First-principles data

AuZn<sub>5</sub>Ga<sub>4</sub> (space group R-3m, rhombohedral) was studied in r2SCAN, where its volume of the unit cell (hexagonal axes, 30 atoms) equals 482.9 Å³ and its volume per atom equals 16.10 Å³.
Within r²SCAN+D3(BJ), Pd5BiSe2 (space group I4/mmm) is found to have a unit cell volume of 299.6 Å³, a number of formula units Z of 2 and a volume per atom of 18.73 Å³.
Within MACE-MPA-0 (machine-learned potential), Y4OS3 (space group Cmmm) is found to have a conventional cell volume (16 atoms) of 312.6 Å³.
Within PBEsol, YCd<sub>4</sub>SbO<sub>4</sub> (space group P4/mmm, tetragonal) is found to have a cell volume V of 174.4 Å³ and a number of atoms in the cell of 10.
Within r2SCAN, Ti<sub>6</sub>MoIr (space group Pm-3, cubic) is found to have a cell volume of 128.1 Å³ and a number of formula units Z of 1.
WNi<sub>6</sub>Zn (space group P4/mmm, tetragonal) was studied in HSE06, where its volume of the conventional unit cell equals 90.32 Å³, its number of atoms in the cell equals 8 and its volume per atom equals 11.29 Å³.
Ag<sub>7</sub>Te<sub>3</sub>S (space group Cm, monoclinic) was studied in r²SCAN+rVV10, where its cell volume (22 atoms) equals 515.9 Å³.
Nb<sub>6</sub>Cr (space group C2/m, monoclinic) was studied in MACE-MPA-0 (machine-learned potential), where its conventional cell volume equals 241.4 Å³ and its number of atoms in the cell equals 14.
Within PBEsol, Al<sub>2</sub>Ga<sub>3</sub>N<sub>3</sub>As<sub>2</sub> (space group C2, monoclinic) is found to have a cell volume V of 293.2 Å³ and a number of formula units Z of 2.
NaSbSe<sub>2</sub> (space group R-3m, rhombohedral) was studied in r2SCAN, where its conventional cell volume (hexagonal axes) equals 310.0 Å³, its number of atoms in the cell equals 12 and its volume per atom equals 25.84 Å³.
Within r2SCAN, IrBe<sub>4</sub>Cd<sub>3</sub>Sn<sub>8</sub>P<sub>16</sub> (space group I-4, tetragonal) is found to have a unit cell volume of 1416 Å³ and a number of formula units Z of 2.
Within r2SCAN, Mn2NiCu2 (space group I4/mmm) is found to have a unit-cell volume of 125.5 Å³ and a number of formula units Z of 2.